Calculated properties

LiAsF6 (space group Fm-3m) | r²SCAN, of the electrons alone, at long wavelengths | birefringence: 0.000 | refractive index: 1.367
Ga₂Cu₂Nd (space group I4/mmm) | r²SCAN | volume: 17.7 Å³/atom